Calculated properties

r2SCAN+rVV10 gives M'-type GdTaO4(010) on a rhombohedral SnSb2Te4(0001) substrate an interfacial work of separation of 0.361 J/m², a minimum interfacial distance of 3.14 Å and an interface dipole (ID) of 0.155 eV. r2SCAN+rVV10 predicts that ordered Ta0.5Nb0.5Se2 (No. 187) has a principal EFG component Vzz at the Ta site of -18.0 ×10²¹ V/m², a tantalum electric field gradient (EFG) asymmetry parameter of 0.04, an abs(CQ) for Ta of 1381 MHz, a maximum tantalum nuclear quadrupole resonance (NQR) frequency of 296 MHz, a principal EFG component Vzz at the Nb site of -7.84 ×10²¹ V/m² and a niobium electric field gradient (EFG) asymmetry parameter of 0.05.